Computed values

nickel manganese oxide Ni$_{3}$MnO$_{6}$ [P-1], double counting: following, bands: r2scan, kelvin: 600, wavelength: 633 by r²SCAN+DMFT at 600 K with no U on the anions → DMFT reflectance at 633 nm 29 %, α(633 nm) from DMFT 22.5 per μm, DMFT absorption onset (α = 5 μm⁻¹) in the insulating state 0.7 eV, solar-weighted absorptance of the 200-nm-thick insulator film from dynamical mean-field theory 92 %